First-principles data

According to PBEsol, Nb₃VC₂N₂ in No. 8 has a unit-cell volume of 167.1 Å³ and a number of formula units Z of 2.
At the r2SCAN+rVV10 level, Sb5O7I in P21/c shows a cell volume V of 987.5 Å³, a number of formula units Z of 4 and a volume per atom of 18.99 Å³.
At the PBE level, La₂PN in No. 123 shows a unit cell volume (Z = 1) of 94.12 Å³.
According to r²SCAN, MgNbPt₂ in No. 123 has a unit cell volume of 63.17 Å³, a number of formula units Z of 1 and a volume per atom of 15.79 Å³.
At the PBE level, ordered Sc₀.₆Al₀.₄N in No. 166 shows a conventional cell volume (hexagonal axes) of 309.4 Å³ and a number of atoms in the cell of 30.
According to PBEsol, Ta4NbC5 in I4/m has a volume of the conventional unit cell (20 atoms) of 219.1 Å³.
At the r²SCAN level, ordered Cd₀.₅Zn₀.₅SnN₂ in No. 31 shows a conventional cell volume (16 atoms) of 231.4 Å³.
According to r2SCAN+D3(BJ), HfNF in No. 166 has a unit cell volume (hexagonal axes) of 205.6 Å³ and a number of atoms in the cell of 18.
According to rev-vdW-DF2, CsRbS in No. 62 has a conventional cell volume of 439.1 Å³ and a number of formula units Z of 4.
According to r²SCAN, SrIrF6 in R-3 (remark: doubtful: it relaxed to a cell whose proportions differ from the given one's by over 8%) has a volume of the unit cell (hexagonal axes, 24 atoms) of 383.4 Å³.
At the rev-vdW-DF2 level, Hg₃SeTe₂ in No. 25 shows a unit cell volume of 417.4 Å³ and a number of formula units Z of 2.
At the MACE-MPA-0 (machine-learned potential) level, Al₃Ga₂As₃Sb₂ in No. 160 shows a unit cell volume (hexagonal axes) of 775.6 Å³ and a number of formula units Z of 3.
According to AM05, AgScGeS₄ in No. 82 has a cell volume V (14 atoms) of 346.2 Å³ and a volume per atom of 24.73 Å³.
At the PBEsol level, BaAg₂In in No. 166 shows a unit cell volume (hexagonal axes, Z = 3) of 334.9 Å³.
According to AM05, KBaF₃ in No. 221 has a volume of the unit cell of 101.8 Å³, a number of atoms in the cell of 5 and a volume per atom of 20.37 Å³.
At the optB88-vdW level, TlAu₂Sb in No. 123 shows a conventional cell volume of 100.1 Å³ and a number of formula units Z of 1.